DFT results

| Compound | Space group | System | Functional | Remark | Result |
|---|---|---|---|---|---|
| Ti2PtN | Cmcm | - | r²SCAN | - | degree of current spin polarization (negative when minority-spin dominated) 0.00 %; smallest principal value of the plasma frequency tensor 2.50 eV; largest principal plasma frequency 4.17 eV; ρλ figure of merit 14.9 10⁻¹⁶ Ω m²; (ρλ)_min (best transport axis) 12.0 10⁻¹⁶ Ω m²; ρλ along the worst axis 27.7 10⁻¹⁶ Ω m² |
| TiNbGeC | P-3m1 | - | PET-OMat-S (machine-learned potential) | - | wavenumber of the lowest-lying optical phonon at the Brillouin zone centre (negative if imaginary) 102.3 1/cm |
| Li3VS3Se | R3m | - | DFT-LDA | doubtful | orientationally averaged effective hole mass (harmonic average) 1.666 mₑ |
| InAlSe2 | C2/c | holes | HSE06 + spin-orbit coupling | - | Seebeck coefficient α for a doping density of 1e+18/cm³ at 900 K 88 μV/K; Seebeck coefficient α for a doping density of 1e+19/cm³ at 900 K 376 μV/K; Seebeck coefficient α for a doping density of 1e+20/cm³ at 900 K 214 μV/K; Seebeck coefficient α for a doping density of 1e+21/cm³ at 900 K 83 μV/K |